[r2SCAN+rVV10] amorphous Se58As19Si18Sb5 (remark: a learned potential made the glass): constant-volume specific heat (harmonic approximation, 500 K) = 0.339 kJ/(kg K), constant-volume specific heat (harmonic approximation, 600 K) = 0.342 kJ/(kg K)